Simulation summary

Compound	Space group	System	Theory	Remark	Energy of formation [eV]
As3K6NbO	P213, No. 198	neutral point defect V_K, 4a site (0.06, 0.06, 0.06), K-rich conditions	r2SCAN+rVV10	-	1.45
CaCsI3	R-3c, No. 167	neutral point defect V_I, 30-atom supercell, elemental reference states	GGA-PBEsol	-	3.59
AgCu7	Cmmm, No. 65	neutral point defect V_Ag, 32-site supercell, μ_Cu at the Cu-rich limit	HSE06 hybrid DFT	doubtful: it includes the strain energy of another functional's geometry	1.12
Fe3PtNi8	P2/m	neutral Fe-on-Ni antisite (site 5 of 5), 24-atom cell, from the pure elements	HSE06 hybrid DFT	doubtful: it includes the strain energy of another functional's geometry	0.34
Bi2Br7Cs	P-1, No. 2	neutral point defect Br_i, 40-atom supercell, elemental reference states	r2SCAN meta-GGA	-	0.85
Al2As2InP	P3m1, No. 156	neutral point defect V_Al (site 3 of 4), 48-atom supercell, elemental reference states	GGA-PBEsol	-	4.28
Ag2Cr3S8Ta	P2/m, No. 10	neutral point defect V_Cr (site 1 of 2), 28-atom supercell, elemental reference states	BLYP	not the ground state; doubtful: it includes the strain energy of another functional's geometry	3.10
Mg4SSe2Te	P-4m2, No. 115	neutral point defect V_S, sulfur-rich environment	r2SCAN+rVV10	-	4.85